Cs3Ba(AsO4)2 (space group C2/m) | HSE06 | calculated band gap: 2.4 eV
Cs2TlVSe4 (space group I-42m, #121), [110] axis strained by -2.25%, remaining dimensions unchanged | r²SCANh | calculated band gap: 2.5 eV
Sc6SnSe5 (space group C2/m, #12) | HSE06 | calculated band gap: 0.0 eV
CsClF6 (space group R-3, #148) | r²SCAN+D3(BJ)-ATM | calculated band gap: 3.7 eV
CoNi2Cu2Al5 (space group P4mm, #99), (110)-oriented surface, 8.2 Å thick film | r²SCAN+rVV10 | calculated band gap: 0.0 eV
CsZnBe3F9 (space group P-6c2) | HSE06 | calculated band gap: 8.9 eV
TiNb5Ga2C2 (space group Amm2, #38) | r2SCAN | calculated band gap: 0.0 eV
LaNi2As2 (space group I4/mmm), -0.75% biaxial strain in the (001) plane | HSE06 | calculated band gap: 0.0 eV
InAl3Sb2As2 (space group Cm), +0.8% biaxial strain in the (010) plane | r²SCANh | calculated band gap: 0.7 eV
ordered PuSe0.5S0.5 (space group P4/mmm, #123) | rMS-RPBEl | calculated band gap: 0.0 eV
SrMg2Zn2 (space group I4/mmm), (100) surface, 6.6 Å film | HSEsol | calculated band gap: 0.0 eV
BaNi2Si (space group R-3m, #166) | PBEsol | calculated band gap: 0.0 eV
ScCoGa2 (space group Cmcm, #63) | r2SCAN | calculated band gap: 0.0 eV
SiO2 (space group C2/m) | HSE06 | calculated band gap: 7.3 eV; vs measured: SiO2 (phase not stated): band gap 9.0 eV (indirect)
Ca3Al8ZrO16 (space group Cm) | r2SCAN | calculated band gap: 1.0 eV
Y3PtAl3Sn2 (space group P-62m, #189) | r2SCAN | calculated band gap: 0.0 eV